formula & space group & case & functional & remark & result \\
\hline
CrPt3 & I4/mmm & neutral O interstitial, 32-atom cell & GGA-PBEsol & - & electronic density of states near the Fermi level (within about 0.4 eV) 1.019 states/eV per atom; spin polarization near the Fermi level 0.92 %; total spin moment m$_s$ of the cell 0.182 μB; largest on-site spin moment 2.344 μB \\
WMoSi2 & P4mm & neutral Mo vacancy, 32-atom cell & GGA-PBEsol & - & electronic density of states near the Fermi level (within about 0.4 eV) 0.374 states/eV per atom \\
monoclinic ordered Ta$_{0.25}$Nb$_{0.75}$S$_2$ & C2/m & - & HSE06+D3(BJ) & - & electronic density of states near the Fermi level (within about 0.4 eV) 0.388 states/eV per atom; G$_{VRH}$ 49.56 GPa; polycrystalline Young's modulus (Hill) 116.7 GPa; Hill-averaged Poisson ratio 0.177 \\
C14 Co$_2$Ta & P6$_3$/mmc & +4.5% uniaxial strain along [11-20] & DFT-LDA & - & electronic density of states near the Fermi level (within about 0.4 eV) 1.472 states/eV per atom \\
monoclinic Mo$_5$WTa$_6$ & C2/m & titanium substitutional on molybdenum (Ti$_{Mo}$) (site 3 of 3), 1 in 10 & GGA-PBEsol & - & electronic density of states near the Fermi level (within about 0.4 eV) 0.816 states/eV per atom \\
hexagonal Y$_2$MgN & P6$_3$/mmc & cobalt substitutional on magnesium (Co$_{Mg}$), 1 in 8 & HSE & doubtful & electronic density of states near the Fermi level (within about 0.4 eV) 0.512 states/eV per atom; spin polarization near the Fermi level -7.54 %; total spin moment m$_s$ of the cell 7.968 μB; largest on-site spin moment 1.974 μB \\
cubic RuCa$_6$O$_8$ & Fm$\bar{3}$m & - & GGA-PBEsol & - & electronic density of states near the Fermi level (within about 0.4 eV) 0.264 states/eV per atom; spin polarization near the Fermi level -95.58 %; largest on-site spin moment 1.235 μB \\
monoclinic La$_8$Sb$_3$As$_2$S$_3$ & C2/m & +1% uniaxial strain along [001] & TM & - & electronic density of states near the Fermi level (within about 0.4 eV) 0.381 states/eV per atom \\
orthorhombic In$_3$Pd$_2$NiCa$_6$ & Cmmm & - & SG4 & - & electronic density of states near the Fermi level (within about 0.4 eV) 0.562 states/eV per atom; alloy formation enthalpy from the P4/mmm parent compounds Ca$_2$PdIn and Ca$_2$NiIn 2.015 meV atom⁻¹ \\
cubic InIr$_7$ & Fm$\bar{3}$m & neutral iridium-site vacancy (V$_{Ir}$) (next to 12 Ir), 32-atom cell & HSE & - & electronic density of states near the Fermi level (within about 0.4 eV) 0.497 states/eV per atom \\
trigonal molybdenum phosphide & P3m1 & sodium substitutional on molybdenum (Na$_{Mo}$), 1 in 18 & HSE & - & electronic density of states near the Fermi level (within about 0.4 eV) 0.290 states/eV per atom \\
orthorhombic W$_2$CaB$_6$ & Immm & neutral interstitial nitrogen atom (N$_{i}$), 27-atom cell & rev-vdW-DF2 & - & electronic density of states near the Fermi level (within about 0.4 eV) 0.266 states/eV per atom \\
MoSi2-type Ti2Pd & I4/mmm & Ir substituting for Ti, 1 in 18 & OFR2 & - & electronic density of states near the Fermi level (within about 0.4 eV) 0.853 states/eV per atom \\
orthorhombic Ir$_6$Hf$_3$TiY$_2$ & Immm & - & TASK & - & electronic density of states near the Fermi level (within about 0.4 eV) 0.543 states/eV per atom \\
KRb3H4Po4 & Imm2 & - & vdW-DF-cx & - & electronic density of states near the Fermi level (within about 0.4 eV) 0.425 states/eV per atom \\
monoclinic AgMg$_2$Ca$_3$ & C2/m & neutral magnesium-site vacancy (V$_{Mg}$) (next to 2 Ag, 8 Ca and 4 Mg), 36-atom cell & GGA-PBEsol & - & electronic density of states near the Fermi level (within about 0.4 eV) 0.805 states/eV per atom \\
BaPdZnSi & R3m & - & r²SCAN+SOC & - & electronic density of states near the Fermi level (within about 0.4 eV) 0.515 states/eV per atom \\
Zr2Pt3S5Se5 & P3m1 & neutral Zr vacancy (next to 6 S), 45-atom cell & rVV10 & - & electronic density of states near the Fermi level (within about 0.4 eV) 0.353 states/eV per atom \\
tetragonal Zn$_2$Cu$_2$Ca & I4/mmm & neutral zinc-site vacancy (V$_{Zn}$) (5-fold site), 30-atom cell & vdW-DF2 & - & electronic density of states near the Fermi level (within about 0.4 eV) 0.443 states/eV per atom \\
trigonal Co$_7$Rh$_2$Ru$_3$ & P3m1 & platinum substitutional on rhodium (Pt$_{Rh}$) (site 2 of 2), 25% Pt & r²SCAN & - & electronic density of states near the Fermi level (within about 0.4 eV) 0.941 states/eV per atom; spin polarization near the Fermi level -29.43 %; largest on-site spin moment 2.058 μB \\
tetragonal Ga$_3$FeMn$_2$ & P4/mmm & - & DFT-LDA & - & electronic density of states near the Fermi level (within about 0.4 eV) 0.740 states/eV per atom; spin polarization near the Fermi level -33.06 %; largest on-site spin moment 2.480 μB \\
tetragonal Pd$_4$Hf$_3$Mg & P4/mmm & neutral hafnium-site vacancy (V$_{Hf}$) (site 3 of 3), 32-atom cell & optB86b-vdW & - & electronic density of states near the Fermi level (within about 0.4 eV) 0.726 states/eV per atom \\
orthorhombic NiPt$_5$Fe$_6$ & Immm & +2% biaxial strain in the (100) plane & r²SCAN & - & electronic density of states near the Fermi level (within about 0.4 eV) 0.623 states/eV per atom; spin polarization near the Fermi level -52.28 %; largest on-site spin moment 3.257 μB; elastic strain energy 6.821 meV atom⁻¹; average in-plane stress (tensile positive) 3.902 GPa \\
SrScPt2In & I-4m2 & Zr substituting for Sc, 1 in 5 & r²SCAN+D3(BJ)-ATM & - & electronic density of states near the Fermi level (within about 0.4 eV) 0.636 states/eV per atom \\
tetragonal SnHf$_2$ & I4/mcm & - & MS-B86bl & - & electronic density of states near the Fermi level (within about 0.4 eV) 0.442 states/eV per atom \\
1T-zirconium ditelluride & P$\bar{3}$m1 & iron substitutional on zirconium (Fe$_{Zr}$), 1 in 9 & r²SCAN+rVV10 & - & electronic density of states near the Fermi level (within about 0.4 eV) 0.313 states/eV per atom; spin polarization near the Fermi level 2.41 %; total spin moment m$_s$ of the cell 4.375 μB; largest on-site spin moment 3.601 μB \\
Au2Ni3Sn2 & R-3m & - & HSE & - & electronic density of states near the Fermi level (within about 0.4 eV) 0.344 states/eV per atom \\
tetragonal Mn$_2$MgTe$_4$ & I4$_1$/amd & neutral magnesium-site vacancy (V$_{Mg}$), 28-atom cell & HSE & - & electronic density of states near the Fermi level (within about 0.4 eV) 0.325 states/eV per atom; spin polarization near the Fermi level 94.35 %; total spin moment m$_s$ of the cell 30 μB; largest on-site spin moment 4.429 μB \\
trigonal W$_3$NbSe$_7$Te & P3m1 & neutral selenium-site vacancy (V$_{Se}$) (site 4 of 7), 48-atom cell & optB86b-vdW & - & electronic density of states near the Fermi level (within about 0.4 eV) 0.174 states/eV per atom \\
Ti13Nb3 & Amm2 & Mo substituting for Ti (site 1 of 7), 1 in 26 & HSE & - & electronic density of states near the Fermi level (within about 0.4 eV) 0.811 states/eV per atom \\
monoclinic CoAc$_4$Cl$_5$ & C2/m & neutral actinium self-interstitial (Ac$_{i}$), 30-atom cell & MVS & doubtful: the cells may be in different spin or electronic states, so their differences needn't come from the stated change & electronic density of states near the Fermi level (within about 0.4 eV) 0.389 states/eV per atom \\
hexagonal CuNiSr$_2$Sb$_2$ & P$\bar{6}$m2 & - & BEEF-vdW & doubtful & electronic density of states near the Fermi level (within about 0.4 eV) 0.501 states/eV per atom \\